Ag4TiS4 (I-42m) was studied in DFT (r2SCAN), where its E_f equals -0.6 eV/atom. Within r2SCAN + spin-orbit coupling, rhombohedral Hf4Co2IrCu (R-3m, #166) is found to have a cobalt orbital moment m_orb for S ∥ c of 0.071 μB, a copper orbital moment m_orb for S ∥ c of 0.010 μB, a μ_orb of Co (spins ∥ a) of 0.070 μB and a μ_orb of Cu (spins ∥ a) of 0.008 μB. Within DFT (r2SCAN), a (010)-oriented surface of orthorhombic Ba2CuSn3 (Fmmm, #69) is found to have an E_surf of 0.8 J/m². Within MACE-MPA-0 (machine-learned potential), orthorhombic Ti6Co5Cu (Immm, #71) is found to have a lowest q = 0 optical phonon frequency ν_opt (minus sign if imaginary) of 35.99 cm^-1. Within DFT (r2SCAN), sigma-phase Nb2Pt is found to have a Nb 4d PDOS per atom integrated over occupied states of 4.2, an occupied Nb 4d band center relative to the Fermi level of -2.29 eV, a Pt 5d PDOS per atom integrated over occupied states of 8.7 and an occupied Pt 5d band center relative to the Fermi level of -4.32 eV. orthorhombic Nb5V5Ge6 (Amm2, #38) was studied in DFT (r2SCAN), where its orbital-resolved DOS at EF for Nb 4d (eV⁻¹ per Nb atom) equals 0.71, its orbital-resolved DOS at EF for V 3d (eV⁻¹ per V atom) equals 0.85, its orbital-resolved DOS at EF for Ge 4s (eV⁻¹ per Ge atom) equals 0.010 and its orbital-resolved DOS at EF for Ge 4p (eV⁻¹ per Ge atom) equals 0.067. Within DFT (r2SCAN), tetragonal Ca5PdAu4 (P4/mmm, #123) (remark: doubtful: the k-mesh, or the interpolation on it, may be too coarse) is found to have a density of electronic states g(E) within roughly 0.2 eV on either side of the Fermi level of 0.520 states/eV per atom. Within DFT (r2SCAN), orthorhombic Ba4AgAu3 (Pmm2, #25) is found to have a density of states at the Fermi level with spin-orbit coupling of 0.73 per eV per atom. monoclinic Ca15NiIr4O24 (C2, #5) was studied in r2SCAN+U, where its Ni 3d PDOS per atom integrated over occupied states equals 8.2, its occupied Ni 3d band center relative to the Fermi level equals -4.38 eV, its Ir 5d PDOS per atom integrated over occupied states equals 6.7, its occupied Ir 5d band center relative to the Fermi level equals -3.80 eV, its O 2p PDOS per atom integrated over occupied states equals 5.2 and its occupied O 2p band center relative to the Fermi level equals -3.71 eV. Se vacancy in YSbSe3 (P21/m) (site 2e at 0.42 0.25 0.34) was studied in hybrid DFT (HSE06) (remark: further charges may be stable), where its E(2+/0) - E_VBM equals 0.74 eV, its E_CBM - E(2+/0) equals 0.60 eV, its E(0/-) - E_VBM equals 1.10 eV and its E_CBM - E(0/-) equals 0.23 eV. InVO4 (Cmcm) was studied in DFT (r2SCAN), where its centre of the most intense infrared absorption band equals 688 cm^-1, its maximum IR mode intensity equals 1729 km/mol, its IR intensity summed over all modes equals 5039 km/mol and its maximum polar LO phonon wavenumber equals 1008 cm^-1. rhombohedral CoSi(BO3)2 (R-3, #148) was studied in r2SCAN+U shifted to the HSE06 gap, where its no(589 nm) equals 1.82 and its nc(589 nm) equals 1.75. tetragonal Sr2ScPd3Sb4 (P-4m2, #115) was studied in DFT (r2SCAN), where its CIELAB lightness equals 68, its redness (a*) equals -4, its CIE b* equals -2 and its CIELAB chroma equals 4. Within PBEsol + spin-orbit coupling, famatinite (Cu3SbS4) is found to have a maximum phonon energy of 40 meV. Within mBEEF, Mg3N2 (P-3m1) is found to have a theoretical bandgap energy of 2.5 eV. As measured, Mg3N2 (anti-bixbyite, Ia-3) has a band gap of 2.8 eV. monoclinic Au5Si2Te7 (C2, #5) was studied in r2SCAN+rVV10, where its density of states at the Fermi level with spin-orbit coupling equals 0.31 per eV per atom.